Calculated properties

* Cs₅Fe₂KO₅ (Cm): PBE+U unit cell volume (26 atoms) 682.5 Å³, volume per atom 26.25 Å³
* Ti2C (P-3m1): DFT-HSE06 unit cell volume 39.28 Å³, number of formula units Z 1
* B3N2As (I-4m2): GFN1-xTB (tight binding) unit-cell volume (12 atoms) 99.00 Å³
* SiS2-type beryllium dibromide: rev-vdW-DF2 volume of the unit cell 316.1 Å³, number of formula units Z 4, volume per atom 26.34 Å³
* Ga2IBr (C2/m): HSE06+D3 unit-cell volume 572.6 Å³, number of formula units Z 4
* Bi2SSeTe (C2/m): rev-vdW-DF2 volume of the unit cell (20 atoms) 601.4 Å³
* Be₄N₄Th (I4₁/amd): DFT-r2SCAN unit cell volume 346.3 Å³, number of formula units Z 4
* Al3GaN2AsP (Cm): PET-OMat-S (machine-learned potential) unit cell volume (Z = 2) 252.7 Å³, volume per atom 15.79 Å³
* wurtzite MgO (P63mc): BLYP unit cell volume (Z = 2) 50.65 Å³
* C₁₂H₁₈N₂O₂ (C2/c): r2SCAN+rVV10 cell volume V 1062 Å³, number of atoms in the cell 136, volume per atom 7.810 Å³
* AsBi₂Ga₅P₂ (C2): DFT-HSE06 volume of the conventional unit cell 497.9 Å³, number of formula units Z 2
* antiperovskite La3AlN (Pm-3m): DFT-r2SCAN cell volume 132.3 Å³, number of atoms in the cell 5, volume per atom 26.45 Å³
* B2 IrAl (Pm-3m): r2SCAN+rVV10 unit cell volume 26.62 Å³, number of formula units Z 1
* HfS₃Sn (Pnma): DFT-r2SCAN unit cell volume 491.4 Å³, number of formula units Z 4
* Co₂RhRu (P3m1): PET-OMat-S (machine-learned potential) cell volume (Z = 1) 50.37 Å³
* Sr5N2SeS (Cm): SevenNet-0+D3(BJ) (machine-learned potential) unit cell volume 457.0 Å³, number of formula units Z 2
* NiSb₄Tb₂ (P-4m2): DFT-r2SCAN volume of the unit cell (7 atoms) 174.8 Å³
* BiCa₂O₆Ta (I4/m): DFT-PBE volume of the conventional unit cell 289.5 Å³, number of formula units Z 2
* Y3AlN (Pm-3m): DFT (LDA) unit cell volume 102.9 Å³, number of formula units Z 1, volume per atom 20.59 Å³
* CuO₂Rh (P6₃/mmc): r2SCAN+U volume of the conventional unit cell 93.84 Å³, number of atoms in the cell 8, volume per atom 11.73 Å³
* Ge₄Pd₄Pr₃ (Immm): DFT-r2SCAN cell volume V (22 atoms) 442.2 Å³
* KAgTiF6 (P312): DFT-r2SCAN volume of the unit cell (9 atoms) 154.9 Å³
* O₅Rb₂V₂ (C2/m): r2SCAN+rVV10 volume of the conventional unit cell (Z = 2) 281.7 Å³
* CdGe₂MgO₄ (Pmm2): DFT-r2SCAN unit cell volume 117.5 Å³, number of formula units Z 1